Computed values

tetragonal RbCuF4 (I4/mcm) by HSE06 -> total magnetic moment 0.00 μB per formula unit
tetragonal sodium tetrafluorobromate (NaBrF4) (I4/mcm) by r2SCAN -> total magnetic moment 0.00 μB per formula unit
pyrolusite (manganese dioxide) by HSE06 -> total magnetic moment 0.00 μB per formula unit
CoAl (P63/mmc) by LAK (remark: another spin order may be lower) -> total magnetic moment 0.98 μB per formula unit
monoclinic CrPd3Co2O6 (C2/m) by PBEsol (remark: another spin order may be lower) -> total magnetic moment 2.95 μB per formula unit
cubic Ba4TiSn3O12 (Im-3m) by HSE06 -> total magnetic moment 0.00 μB per formula unit
alpha-MnSe (Fm-3m) by r2SCAN+rVV10 -> total magnetic moment 0.00 μB per formula unit
hexagonal La2PdAs2 (P63/mmc) by r2SCAN -> total magnetic moment 0.00 μB per formula unit
spinel mercury chromium sulfide by revPBE+D3 (remark: D3 may have made this false) -> total magnetic moment 6.00 μB per formula unit
monoclinic Cs2CuPSe4 (C2) by r2SCAN+rVV10 -> total magnetic moment 0.00 μB per formula unit
orthorhombic GdCoC2 (Amm2) by r2SCAN -> total magnetic moment 6.98 μB per formula unit
rhombohedral YBi3Ru4O14 (R-3m) by r2SCAN (remark: the magnetic order is undecided) -> total magnetic moment 0.30 μB per formula unit